First-principles data

a calculation of effective masses (r²SCAN on HSE06's structure, without spin-orbit coupling) gives thortveitite-type In2Ge2O7 (C2/m) a distance from the electrons' edge to the other spin's of 0.00 eV, an electrons' distance to the next band at their edge of 4.61 eV, a holes' least distance to the next band, among the states near their edge of 0.02 eV, a hole mass in the lightest direction of 1.51 mₑ, a hole mass in the heaviest direction of 7.81 mₑ and a distance from the holes' edge to the other spin's of 0.00 eV.